DFT results

r²SCAN+U gives CsFe(HPO4)F2 (C2221) a volume per atom of 14.3 A^3/atom.